Computed values

According to mBEEF, Li3SbSe4 (I4/mmm) has a unit-cell volume (16 atoms) of 328.8 Å³.
At the r2SCAN level, cubic K<sub>3</sub>Sb shows a unit-cell volume (16 atoms) of 604.0 Å³ and a volume per atom of 37.75 Å³.